{"formula": "HfNb4C3NH", "sg": "#8", "xc": "r²SCAN", "total spin moment [μB per formula unit]": 0.00}
{"formula": "1T-CrSe2", "xc": "rev-vdW-DF2", "total spin moment [μB per formula unit]": 2.19}
{"formula": "Fe2TeO6", "sg": "#136", "xc": "r²SCAN", "total spin moment [μB per formula unit]": 0.00}
{"formula": "RuCuCo", "sg": "#25", "xc": "r²SCAN", "remark": "another spin order may be lower", "total spin moment [μB per formula unit]": 2.14}
{"formula": "Er2CuCd", "sg": "#225", "xc": "r²SCAN", "remark": "4f moments left out", "total spin moment [μB per formula unit]": 0.00}
{"formula": "FeCuO3", "sg": "#148", "xc": "r2SCAN+rVV10", "remark": "not the ground state", "total spin moment [μB per formula unit]": 3.0}
{"formula": "Fe4AuGeC2", "sg": "#187", "xc": "PBEsol+SOC", "remark": "another spin order may be lower", "total spin moment [μB per formula unit]": 4.92}
{"formula": "cubic PbVO3", "xc": "LDA (VWN)", "total spin moment [μB per formula unit]": 0.33}